Computed values

compound & space group & theory & result \\
\hline
arsenious sulfide & No. 2 & rev-vdW-DF2 & volume of the unit cell (Z = 4) 485.1 Å³ \\
Ga$_{22}$Ir$_7$Li$_{11}$Pt$_4$ & No. 12 & r2SCAN & unit cell volume (Z = 2) 1221 Å³; volume per atom 13.88 Å³ \\
wurtzite InSb & P63mc & LAK & unit-cell volume (4 atoms) 150.7 Å³ \\
AcBrMgSn & No. 166 & SevenNet-0+D3(BJ) (machine-learned potential) & unit cell volume (hexagonal axes) 755.7 Å³; number of formula units Z 6 \\
SnGeO2 & Cmc21 & LDA & volume of the conventional unit cell 242.8 Å³; number of formula units Z 4 \\
RuScZn & No. 107 & r2SCAN & unit cell volume 95.10 Å³; number of formula units Z 2 \\
BeMg$_4$SSe$_4$ & No. 160 & PET-OMat-S (machine-learned potential) & conventional cell volume (hexagonal axes, 30 atoms) 726.3 Å³ \\
Au$_2$PtSc$_3$ & No. 164 & AM05 & unit cell volume 110.0 Å³; number of formula units Z 1; volume per atom 18.34 Å³ \\
CuInY & No. 194 & AM05 & unit-cell volume 125.3 Å³; number of formula units Z 2; volume per atom 20.89 Å³ \\
Cd$_7$Th$_6$ & No. 55 & r2SCAN & cell volume 690.8 Å³; number of atoms in the cell 26 \\
wurtzite boron monophosphide & No. 186 & PBEsol & volume of the unit cell (4 atoms) 46.18 Å³ \\
TlAuGeTe3 & I422 & r2SCAN & unit-cell volume 1601 Å³; number of atoms in the cell 48 \\